Simulation summary

Y on Ge's site in zinc-blende GeSi in F-43m (in the growth that favours it most) was studied in r²SCAN with HSE06 band edges, where its formation energy at the VBM for charge state 0 equals 4.16 eV and its formation energy at the VBM for charge state -1 equals 4.56 eV. An interstitial hydrogen atom in PtTeSe4 in C2/m, #12 (defect formation energy minimized over growth conditions) was studied in r²SCAN+rVV10 with HSE06 band edges (remark: further charges may be stable), where its formation energy at the VBM for charge state +1 equals 1.14 eV and its formation energy at the VBM for charge state -1 equals 1.21 eV. The oxygen self-interstitial in Cd2OSe in I-42d, #122 (defect formation energy minimized over growth conditions) was studied in r²SCAN with HSE06 band edges, where its formation energy at the VBM for charge state +2 equals 0.91 eV, its formation energy at the VBM for charge state +1 equals 0.99 eV and its formation energy at the VBM for charge state 0 equals 1.28 eV. A vacant boron site in cristobalite-type BAsO4 in I-4, #82 (defect formation energy minimized over growth conditions) was studied in r²SCAN with HSE06 band edges (remark: further charges may be stable), where its formation energy at the VBM for charge state +3 equals 3.43 eV, its formation energy at the VBM for charge state +2 equals 3.08 eV, its formation energy at the VBM for charge state +1 equals 3.49 eV, its formation energy at the VBM for charge state 0 equals 5.83 eV, its formation energy at the VBM for charge state -1 equals 9.02 eV and its formation energy at the VBM for charge state -2 equals 12.31 eV. Within r²SCAN with HSE06 band edges, an aluminum-on-nitrogen antisite in ScAl3N4 in Cm, #8 (under growth conditions most conducive to the defect, on the 2a site at (0.3, 0, 0.29)) is found to have a formation energy at the VBM for charge state -2 of 13.47 eV. Interstitial Ta in Ta2O5 in Cm (in the growth that favours it most) was studied in r²SCAN with HSE06 band edges (remark: further charges may be stable), where its formation energy at the VBM for charge state +5 equals -13.33 eV, its formation energy at the VBM for charge state +4 equals -9.66 eV, its formation energy at the VBM for charge state +3 equals -6.04 eV and its formation energy at the VBM for charge state +1 equals 2.14 eV. The beryllium self-interstitial in beta-BeO (defect formation energy minimized over growth conditions) was studied in r²SCAN with HSE06 band edges (remark: further charges may be stable), where its formation energy at the VBM for charge state -4 equals 40.14 eV. Within r²SCAN+rVV10 with HSE06 band edges, fluorine substituting for tellurium in Ag2SnTe2Se in Cmc2_1, #36 (defect formation energy minimized over growth conditions) (remark: further charges may be stable) is found to have a formation energy at the VBM for charge state +1 of 0.97 eV and a formation energy at the VBM for charge state -1 of 1.60 eV. A vacant aluminum site in beta-Ca3Al2N4 (defect formation energy minimized over growth conditions) was studied in r²SCAN with HSE06 band edges, where its formation energy at the VBM for charge state +3 equals 2.15 eV, its formation energy at the VBM for charge state 0 equals 4.74 eV, its formation energy at the VBM for charge state -2 equals 6.74 eV and its formation energy at the VBM for charge state -3 equals 8.22 eV. Within r²SCAN with HSE06 band edges, O vacancy in BaAg2O2 in I41/amd (in equilibrium with the phases into which the crystal would decompose) is found to have a formation energy at the VBM for charge state +2 of 0.57 eV, a formation energy at the VBM for charge state +1 of 1.15 eV, a formation energy at the VBM for charge state 0 of 2.31 eV, a formation energy at the VBM for charge state -1 of 5.40 eV, a formation energy at the VBM for charge state -2 of 8.24 eV and a formation energy at the VBM for charge state -3 of 11.34 eV. Within r²SCAN with HSE06 band edges, N on O's site in BaGa2Ge2O8 in P21/c (site 4e at 0.01 0.08 0.3, in the growth that favours it most) is found to have a formation energy at the VBM for charge state +2 of 0.45 eV, a formation energy at the VBM for charge state 0 of 2.80 eV and a formation energy at the VBM for charge state -1 of 6.01 eV. Within r²SCAN with HSE06 band edges, a silver-on-gallium antisite in chalcopyrite AgGaSe2 in I-42d, #122 (defect formation energy minimized over growth conditions) (remark: further charges may be stable) is found to have a formation energy at the VBM for charge state -1 of 1.57 eV and a formation energy at the VBM for charge state -2 of 2.62 eV.